Calculated properties

Ca₃Ag₄Sn₂ (C2/m, no. 12) was studied in r²SCAN, where its optical reflectivity R at 450 nm equals 56 %, its optical reflectivity R at 550 nm equals 62 %, its optical reflectivity R at 633 nm equals 56 % and its optical reflectivity R at 650 nm equals 56 %.

Within the bands' velocities (r2SCAN, with PBEsol's spin-orbit correction), ThNi₂Si₂ (I4/mmm, no. 139) (spin-orbit: if heavy) is found to have an unscreened plasma frequency ω_p from the r²SCAN functional of 4.73 eV.

Within rev-vdW-DF2, Cs2BaTiSe5 (P212121) is found to have a calculated band gap of 0.72 eV.

Y₁₅Bi₄Mg₅AsSe₁₅ (R3̄m, no. 166) was studied in r2SCAN+rVV10, where its bulk modulus equals 70 GPa.

Within r²SCAN, LaSc₄Au₅ (P4/mmm, no. 123) is found to have a Drude plasma energy ħΩ_p of 4.67 eV, a v_F,rms of 5.49 ×10⁵ m/s, a ρ_0 × λ of 13.1 ×10⁻¹⁶ Ω m², a smallest intraband plasma frequency of 2.27 eV, a max. plasma freq. of 5.50 eV and a ρ_0λ along the best axis of 9.75 ×10⁻¹⁶ Ω m².

Within HSE06+SOC, Sr₃Al₂As₄ (C2/c, no. 15) is found to have a σ/τ in the direction of maximum conductivity at zero doping and T = 900 K of 0.00019 ×10¹⁸ per Ω m s, an undoped electrical conductivity over relaxation time along the second principal axis at 900 K of 9.2e-05 ×10¹⁸ per Ω m s and an undoped electrical conductivity over relaxation time along the third principal axis at 900 K of 5.7e-05 ×10¹⁸ per Ω m s.

Within r2SCAN+rVV10 shifted to the HSE06 gap, RbKCeBr6 (P-31c) is found to have a calculated absorption edge offset above E_g of 0.19 eV, a lowest photon energy with direct absorption coefficient α_dir ≥ 10 μm⁻¹ of 2.86 eV, a direct-transition absorption coefficient α(589 nm) of 0.00 per μm and a photovoltaic efficiency limit of a 0.5 μm film from direct optical transitions of 6.6 %.

Ca₆La₂Mn₇CrO₂₄ (P1̄, no. 2) was studied in r2SCAN+U, where its mean Bader effective charge Q_B of Ca equals 1.61 e, its mean Bader effective charge Q_B of La equals 2.15 e, its mean Bader effective charge Q_B of Mn equals 1.98 e, its mean Bader effective charge Q_B of Cr equals 1.88 e and its mean Bader effective charge Q_B of O equals -1.24 e.

Ti3FeNi2 (Cmmm) was studied in r2SCAN+SOC, where its m_orb(Ni) for M ∥ b equals 0.004 Bohr magnetons and its m_orb(Ni) for M ∥ a equals 0.004 Bohr magnetons.

Within r²SCAN, K2Tc3Se6 (C2/c) is found to have an E_f of -0.89 eV per atom.

Within r²SCAN, CeNpPSe (R3m, no. 160) is found to have an E_coh per atom of 5.40 eV per atom, a volumetric mass density of 7.85 g/cm^3 and a formation energy per atom including spin-orbit coupling of -1.839 eV per atom.

RhAu2Ga8 (C2/m) was studied in r²SCAN, where its atomic volume equals 17.6 Å^3/atom.

Within r²SCAN, CaPt₃Ga₂ (P6/mmm, no. 191) is found to have an E_f of -0.94 eV per atom.

Nb2NiAu (P4/mmm) was studied in r²SCAN, where its calculated E_g^SOC equals 0.00 eV.

Mn on Ta's site in M'-LuTaO4 (P2/c) was studied in r2SCAN with HSE06 band edges (remark: further charges may be stable), where its unpaired electron count at charge +1 equals 1, its unpaired electron count at charge 0 equals 2, its unpaired electron count at charge -1 equals 3, its unpaired electron count at charge -2 equals 4 and its unpaired electron count at charge -3 equals 5.

Within r²SCAN, chalcopyrite BeSiP₂ is found to have an rms deviation of beryllium atoms from their equilibrium positions along one axis at 0 K of 6.6 pm, an rms deviation of beryllium atoms from their equilibrium positions along one axis at 300 K of 8.4 pm, an rms deviation of silicon atoms from their equilibrium positions along one axis at 0 K of 4.6 pm, an rms deviation of silicon atoms from their equilibrium positions along one axis at 300 K of 7.0 pm, an rms deviation of phosphorus atoms from their equilibrium positions along one axis at 0 K of 4.6 pm and an rms deviation of phosphorus atoms from their equilibrium positions along one axis at 300 K of 7.0 pm.

Cs5IBr4 (I4/mmm) was studied in r2SCAN+rVV10 shifted to the HSE06 gap, where its static refractive index n(0) equals 1.64, its high-frequency dielectric constant equals 2.68, its n(589 nm) equals 1.67, its long-wavelength birefringence equals 0.000, its birefringence value (Δn) at λ = 589 nm equals 0.000 and its constringence equals 34.

Co₃Ga₂Al (P4/mmm, no. 123) was studied in r²SCAN, where its Co 3d PDOS at E_F (states/eV/Co atom) equals 0.44, its Ga 4s PDOS at E_F (states/eV/Ga atom) equals 0.010, its Ga 4p PDOS at E_F (states/eV/Ga atom) equals 0.11 and its Al 3p PDOS at E_F (states/eV/Al atom) equals 0.11.

Within r2SCAN+rVV10, Mn2RhS6 (C2/m) is found to have a Mn 3d PDOS at E_F (states/eV/Mn atom) of 0.063, a Rh 4d PDOS at E_F (states/eV/Rh atom) of 0.68 and a S 3p PDOS at E_F (states/eV/S atom) of 0.46.

Na₂PuTiSe₄ (P2/m, no. 10) was studied in r²SCAN, where its V_zz(Ti) equals -2.74 ×10²¹ V/m², its Ti quadrupolar asymmetry parameter η_Q equals 0.70, its magnitude of the Ti quadrupole coupling constant equals 16.4 MHz and its highest-frequency Ti NQR line equals 3.32 MHz.

Within r2SCAN+rVV10 with HSE06 band edges, a Se vacancy (V_Se) in Cd₄SeS₃ (Pmn2₁, no. 31) (remark: further charges may be stable) is found to have a no-phonon line energy for electron trapping by the defect in charge state +1 of 1.40 eV, an average vibrational quantum for electron capture by a centre of charge +1 of 11 meV and a classical barrier for nonradiative electron capture in the +1 charge state of 0.01 eV.

Rh₂CoPb (I4/mmm, no. 139) (under +3% shear between [001] and [100]) was studied in PBEsol, where its net magnetization equals 0.56 μB per atom.

low-temperature argyrodite Li₆AsS₅I was studied in r²SCAN, where its electron density-of-states effective mass equals 0.34 m_e, its effective density of states for electrons at T = 300 K equals 5e+18 cm⁻³, its energy of the next conduction band above the lowest one equals 0.81 eV, its hole effective mass m_h* equals 2.0 m_e, its hole DOS effective mass equals 2.7 m_e and its valence band effective density of states N_v at 300 K equals 1.1e+20 cm⁻³.

CaRhTeO₆ (P3̄1c, no. 163) was studied in r²SCAN, where its shear modulus of elasticity equals 55.2 GPa, its E equals 142 GPa, its Poisson's coefficient ν equals 0.29, its volumetric mass density equals 5.22 g/cm^3, its bulk modulus −V(∂P/∂V) equals 100 GPa and its universal anisotropy factor A_U equals 0.75.